Calculated properties

According to a dielectric-dependent hybrid + spin-orbit coupling, the BaxPb1−xSnO3 (x = 0.5)/KNbO3 interface on a (001) Ba0.5Pb0.5SnO3 substrate has a VBM of the first layer relative to the second layer of -0.288 eV, a computed band gap E_g of the first layer of 3.03 eV and a computed band gap E_g of the second layer of 2.69 eV.

According to r2SCAN+rVV10, CuS2C2N2 (space group P-1) has a phonon free energy F_ph(50 K) of 88 meV per atom, a phonon free energy F_ph(100 K) of 85 meV per atom, a phonon free energy F_ph(200 K) of 72 meV per atom, a phonon free energy F_ph(298 K) of 50 meV per atom, a phonon free energy F_ph(600 K) of -49 meV per atom and a phonon free energy F_ph(1000 K) of -233 meV per atom.